Calculated properties

C$_{20}$H$_{13}$ClS [P$\bar{1}$] was studied in r²SCAN+rVV10, where its cell volume (Z = 2) equals 736.4 Å³.